formula & space group & method & magnetization M [μ_B/atom] \\
\hline
K$_{8}$Sb$_{2}$S$_{9}$ & P$\bar{3}$m1 & r2SCAN meta-GGA & 0.00 \\